When ZrIn3 in No. 139 is calculated with r2SCAN, the E_form is -0.34 eV/atom.